Simulation summary

1. NaLiU2S5 in I4/m: r²SCAN shifted to the HSE06 gap refractive index at long wavelengths 2.61, electronic permittivity 6.83, refractive index at 589 nm 2.89, birefringence at long wavelengths 0.437, birefringence at 589 nm 0.547, onset of direct absorption at 1 per μm 1.95 eV
2. YbMgGe in Pnma: r2SCAN plasma frequency 1.46 eV, rms Fermi velocity 1.77 ×10⁵ m/s, resistivity times mean free path 47.1 ×10⁻¹⁶ Ω m², lowest plasma frequency 1.18 eV, highest plasma frequency 1.75 eV, resistivity times mean free path along best axis 33.2 ×10⁻¹⁶ Ω m²